Calculated properties

Q: What does DFT-r2SCAN give for V6FeRu in #65?
A: The lightness (L*) is 83, the colour parameter a* is 0.00, the color parameter b* is 5 and the chroma in the CIE L*a*b* colour space is 5.

Task: estimate the DFT-r2SCAN result for La2IrAgC in #123.
Answer: lightness (L*) 75, colour parameter a* 4, color parameter b* 0.00 and chroma in the CIE L*a*b* colour space 4

Q: What does r2SCAN+rVV10 give for GeTeSe in #11?
A: The lightness (L*) is 74, the colour parameter a* is 3, the color parameter b* is 4 and the chroma in the CIE L*a*b* colour space is 5.

Task: estimate the DFT-r2SCAN result for HfTaAlC in P-6m2.
Answer: lightness (L*) 73, colour parameter a* 2, color parameter b* -2 and chroma in the CIE L*a*b* colour space 3

Q: What does DFT-r2SCAN give for TaRu4Ga3 in I4/mmm?
A: The lightness (L*) is 72, the colour parameter a* is 4, the color parameter b* is -5 and the chroma in the CIE L*a*b* colour space is 6.

Task: estimate the DFT-r2SCAN result for Y3Au2Cd3 in #189.
Answer: lightness (L*) 79, colour parameter a* 8, color parameter b* 4 and chroma in the CIE L*a*b* colour space 9

Q: What does DFT-r2SCAN give for CaLa2Au2 in P4/mbm?
A: The lightness (L*) is 82, the colour parameter a* is -2, the color parameter b* is 11 and the chroma in the CIE L*a*b* colour space is 11.

Q: What does r2SCAN+rVV10 give for InHF in #12?
A: The lightness (L*) is 65, the colour parameter a* is 2, the color parameter b* is -5 and the chroma in the CIE L*a*b* colour space is 6.

Task: estimate the DFT-r2SCAN result for Sr2MgNi3Sn4 in #115.
Answer: lightness (L*) 73, colour parameter a* 3, color parameter b* 11 and chroma in the CIE L*a*b* colour space 12

Q: What does DFT-r2SCAN give for La2NiCu in Amm2?
A: The lightness (L*) is 80, the colour parameter a* is 2, the color parameter b* is 3 and the chroma in the CIE L*a*b* colour space is 3.

Q: What does DFT-r2SCAN give for Zr5C4N in #71?
A: The lightness (L*) is 68, the colour parameter a* is 1, the color parameter b* is 1 and the chroma in the CIE L*a*b* colour space is 1.

Q: What does DFT-r2SCAN give for La2PdAl2 in #12?
A: The lightness (L*) is 81, the colour parameter a* is -1, the color parameter b* is 1 and the chroma in the CIE L*a*b* colour space is 1.

Q: What does DFT-r2SCAN give for Zr2Pt3Si4 in #64?
A: The lightness (L*) is 76, the colour parameter a* is 0.00, the color parameter b* is 3 and the chroma in the CIE L*a*b* colour space is 3.

Q: What does r2SCAN+rVV10 give for LaAg2Sb2 in #63?
A: The lightness (L*) is 74, the colour parameter a* is 2, the color parameter b* is -1 and the chroma in the CIE L*a*b* colour space is 3.

Q: What does DFT-r2SCAN give for trimolybdenum phosphide in #121?
A: The lightness (L*) is 83, the colour parameter a* is -1 and the color parameter b* is 2.

Q: What does DFT-r2SCAN give for HfZr2In in P4/mmm?
A: The lightness (L*) is 78, the colour parameter a* is 3, the color parameter b* is 5 and the chroma in the CIE L*a*b* colour space is 6.

Task: estimate the DFT-r2SCAN result for CaAu2Zn2Ga2 in #166.
Answer: lightness (L*) 81, colour parameter a* 3, color parameter b* 4 and chroma in the CIE L*a*b* colour space 5

Task: estimate the DFT-r2SCAN result for Hf3Pd12Ga in #123.
Answer: lightness (L*) 82, colour parameter a* -4, color parameter b* -1 and chroma in the CIE L*a*b* colour space 4

Task: estimate the DFT-r2SCAN result for Ca2Zn2Ga3 in #12.
Answer: lightness (L*) 83, colour parameter a* -1, color parameter b* 1 and chroma in the CIE L*a*b* colour space 2

Task: estimate the DFT-r2SCAN result for Y2GeS in #141.
Answer: lightness (L*) 66, colour parameter a* 1, color parameter b* 0.00 and chroma in the CIE L*a*b* colour space 1

Task: estimate the DFT-r2SCAN result for La2YAu2 in #127.
Answer: lightness (L*) 81, colour parameter a* 2, color parameter b* 4 and chroma in the CIE L*a*b* colour space 4

Q: What does r2SCAN+rVV10 give for GaMo3Te3 in #176?
A: The lightness (L*) is 76, the colour parameter a* is 1, the color parameter b* is -1 and the chroma in the CIE L*a*b* colour space is 1.

Q: What does DFT-r2SCAN give for Zr4GeAs in #124?
A: The lightness (L*) is 77, the colour parameter a* is 2, the color parameter b* is 3 and the chroma in the CIE L*a*b* colour space is 4.

Task: estimate the DFT-r2SCAN result for TiV4Mn5 in P4/mmm.
Answer: lightness (L*) 74, colour parameter a* 1, color parameter b* -1 and chroma in the CIE L*a*b* colour space 2

Q: What does DFT-r2SCAN give for La2IrAu3Ge4 in #99?
A: The lightness (L*) is 75, the colour parameter a* is -1, the color parameter b* is 3 and the chroma in the CIE L*a*b* colour space is 3.

Q: What does r2SCAN+U give for CuPt2RhO6 in Cmmm?
A: The lightness (L*) is 63, the colour parameter a* is 1, the color parameter b* is -8 and the chroma in the CIE L*a*b* colour space is 8.

Task: estimate the DFT-r2SCAN result for CaAu2Ga in #62.
Answer: lightness (L*) 80, colour parameter a* 1, color parameter b* -2 and chroma in the CIE L*a*b* colour space 2

Q: What does DFT-r2SCAN give for Mg2Ag7Zn2 in #44?
A: The lightness (L*) is 92, the colour parameter a* is 3, the color parameter b* is 7 and the chroma in the CIE L*a*b* colour space is 7.

Q: What does DFT-r2SCAN give for Ta2NbMo2 in #12?
A: The lightness (L*) is 79, the colour parameter a* is 1, the color parameter b* is 0.00 and the chroma in the CIE L*a*b* colour space is 1.

Task: estimate the DFT-r2SCAN result for Ni2Pd4As3 in #38.
Answer: lightness (L*) 77, colour parameter a* 1, color parameter b* 4 and chroma in the CIE L*a*b* colour space 4

Q: What does DFT-r2SCAN give for Rh5CuZn4 in #123?
A: The lightness (L*) is 76, the colour parameter a* is 0.00, the color parameter b* is -3 and the chroma in the CIE L*a*b* colour space is 3.

Task: estimate the DFT-r2SCAN result for Y2PtAuGa4 in #38.
Answer: lightness (L*) 78, colour parameter a* 1, color parameter b* 2 and chroma in the CIE L*a*b* colour space 2